r2SCAN meta-GGA predicts that Al1 Ga2 Nb1 (space group I4/mmm, #139) has an energy above the convex hull of 51 meV/atom, a cohesion energy of 4.30 eV/atom, a DOS(E_F) of 0.14 per eV per atom, a γ_band of 1.32 mJ/(mol K²) and a D_calc of 6.93 g cm⁻³.

a learned potential, quasi-harmonic to first order, at constant pressure, on a structure that the potential relaxed and DFT didn't gives As4 Cu3 La3 (space group I-43d, #220) a heat capacity at constant pressure at 300 K by a learned potential of 244 J/(mol K).

PBEsol+DMFT gives CrCu2 (space group I4/mmm) (remark: not the ground state) a Sommerfeld coefficient of 8.568 mJ/(mol K²).

r2SCAN+rVV10 predicts that non-crystalline lanthanum strontium oxide (Sr/(La+Sr) = 0.5) (remark: a learned potential made the glass) has a vibrational contribution to the entropy at 300 K of 3.42 k_B per atom and an energy of zero-point motion of 44.3 meV/atom.

r2SCAN meta-GGA predicts that O4 Ru1 Ti1 (space group Cmmm, #65) has an energy above the convex hull of 62 meV/atom, a cohesion energy of 5.92 eV/atom, a DOS(E_F) of 0.10 per eV per atom, a γ_band of 1.44 mJ/(mol K²) and a D_calc of 5.59 g cm⁻³.

self-consistent phonons (a learned potential corrected by r2SCAN, on DFT's structure as the potential relaxed it when warm) predicts that ZrTi2Ga4 (space group I4/mmm) (temperature: 300) has a SCPH vibrational entropy S_vib at 300 K (r2SCAN-corrected potential) of 220.5 J/(mol K), a dynamical stabilization temperature (SCPH, r2SCAN-corrected potential) of 0.0 K and an anharmonicity measure σ^A at 300 K without zero-point motion (SCPH, r2SCAN-corrected potential) of 0.17.

PBEsol+DMFT gives Co2PtNi (space group P4/mmm) (-1.6% biaxial strain in the (001) plane) a Sommerfeld coefficient of 96.04 mJ/(mol K²).

PET-MAD, harmonic, at constant volume, on a structure that the potential relaxed and DFT didn't gives As1 Ga1 O6 Ti1 (space group P2₁/c, #14) a MLIP harmonic C_V(298 K) of 159.3 J/(mol K).

DFT (PBEsol) gives GaAl4As2Sb3 (space group I-4m2) a lowest ω_opt(Γ) (< 0 if imaginary) of 49.05 cm-1, an average linear thermal expansion coefficient at 300 K of 3.539 ×10⁻⁶ K⁻¹, a mode-averaged Grüneisen parameter at T = 300 K of 0.441, a heat capacity C_p at 300 K of 227.8 J/(mol K) and an entropy at 298.15 K of 332.3 J/(mol K).

PBEsol+DMFT predicts that Ru4Zn2GaGe (space group P4/mmm) has a Sommerfeld coefficient of 24.216 mJ/(mol K²).

r2SCAN+U predicts that MnOF (space group Imma) has a constant-volume heat capacity at 50 K of 8.1 J/(mol K), a constant-volume heat capacity at 100 K of 25.2 J/(mol K), a constant-volume heat capacity at 200 K of 47.4 J/(mol K), a constant-volume heat capacity at 298 K of 58.5 J/(mol K), a constant-volume heat capacity at 600 K of 69.9 J/(mol K) and a constant-volume heat capacity at 1000 K of 72.9 J/(mol K).

PBEsol+DMFT gives a (100)-cut slab of Cu1 Rh2 W1 (film thickness ca. 8 Å, Miller indices {110} in the underlying tetragonal lattice, Ag substitution at the outermost Cu positions) a Sommerfeld coefficient of 12.268 mJ/(mol K²).